Simulation summary

Mg-Zr-In compound Mg₂ZrIn₅ [I4/mmm, No. 139] by DFT (r2SCAN) -> mean Bader basin volume (Mg) 9.2 Å³, mean Bader basin volume (Zr) 18.4 Å³, mean Bader basin volume (In) 29.6 Å³
Li-Pt-In compound LiPtIn₂ [Fm3̄m, No. 225] by MACE-MPA-0 (machine-learned potential) -> lowest optical phonon at the zone centre (negative if imaginary) 92.88 cm⁻¹